According to r²SCAN+rVV10, monoclinic Y6Sb5Se [C2/m] has a heat of formation of -1.53 eV atom⁻¹.

At the HSE06+SOC level, n-type carriers in monoclinic Zr(H2PO4)(PO4)·2H2O [P2_1] (remark: The electrons are so heavy that they may hop rather than move in bands, which the calculation assumes) shows a thermopower at 300 K for a doping level of 1e+18 cm⁻³ of -704 uV/K, a thermopower at 300 K for a doping level of 1e+19 cm⁻³ of -506 uV/K, a thermopower at 300 K for a doping level of 1e+20 cm⁻³ of -307 uV/K and a thermopower at 300 K for a doping level of 1e+21 cm⁻³ of -120 uV/K.

According to r2SCAN, Y3CuSe2 [C2/m] has an occupation n_4d per Y atom of 2.2, an E_F-referenced center of mass of the occupied Y 4d partial DOS of -2.67 eV, an occupation n_3d per Cu atom of 9.7, an E_F-referenced center of mass of the occupied Cu 3d partial DOS of -3.32 eV, an occupation n_4p per Se atom of 4.6 and an E_F-referenced center of mass of the occupied Se 4p partial DOS of -4.67 eV.

At the r2SCAN level, orthorhombic ScLa3O6 [Cmc2_1] (remark: without LO-TO splitting) shows a top zone-centre optical mode of 639 cm^-1.

According to r²SCAN with HSE06 band edges, a Mg_La center in trigonal La2O2Se [P-3m1] (under the most favorable growth conditions for the defect) (remark: further charges may be stable) has an energy of defect formation with the Fermi level at the gap centre of 1.61 eV.

At the r²SCAN+U level, ε-FeO2H shows a Fe RMS displacement per axis at 0 K of 0.039 angstrom, an O RMS displacement per axis at 0 K of 0.054 angstrom and a H RMS displacement per axis at 0 K of 0.118 angstrom.

According to r²SCAN+rVV10, monoclinic PbSiH2F8 [C2/m] has a conduction-band density-of-states effective mass of 3.0 mₑ, a CB effective density of states at 300 K of 1.3e+20 cm⁻³, a ΔE to next CB of 1.81 eV, a hole eff. mass of 1.3 mₑ, an effective hole mass for density of states calculations of 5.6 mₑ and a N_v at 300 K of 3.4e+20 cm⁻³.

According to r2SCAN, tetragonal Sc2La2As2O [I4/mmm] has a N_5d(E_F) of La in states/(eV·La atom) of 0.89, a N_4f(E_F) of La in states/(eV·La atom) of 0.10, a N_3d(E_F) of Sc in states/(eV·Sc atom) of 1.15, a N_4s(E_F) of As in states/(eV·As atom) of 0.006, a N_4p(E_F) of As in states/(eV·As atom) of 0.084 and a N_2p(E_F) of O in states/(eV·O atom) of 0.046.

At the PBEsol level, orthorhombic AlFe14Ge [Cmmm] shows an incompressibility of 174 GPa.

At the HSE06+SOC level, monoclinic BiSe2 [C2/m] shows an undoped electrical conductivity over relaxation time along the best-conducting direction at 600 K of 0.00057 ×10¹⁸ per Ω m s, an undoped electrical conductivity over relaxation time along the best-conducting direction at 900 K of 0.032 ×10¹⁸ per Ω m s, a σ_2/τ (undoped, 600 K) of 0.00028 ×10¹⁸ per Ω m s, a σ_2/τ (undoped, 900 K) of 0.015 ×10¹⁸ per Ω m s, an intrinsic conductivity per relaxation time σ/τ at 600 K along the least conductive axis of 0.00022 ×10¹⁸ per Ω m s and an intrinsic conductivity per relaxation time σ/τ at 900 K along the least conductive axis of 0.012 ×10¹⁸ per Ω m s.

According to HSE06, Hg substituting for Ga in Cr3GaN [R-3m] (1 in 7) has a density of states within about 0.4 eV of the Fermi energy of 0.591 states/eV per atom.

According to r²SCAN+rVV10, triclinic C15H14InNOS [P-1] has an occupation n_2p per N atom of 3.5, a VBM-referenced center of mass of the occupied N 2p partial DOS of -5.01 eV, an occupation n_1s per H atom of 0.7, a VBM-referenced center of mass of the occupied H 1s partial DOS of -6.01 eV, an occupation n_5s per In atom of 0.9 and a VBM-referenced center of mass of the occupied In 5s partial DOS of -4.78 eV.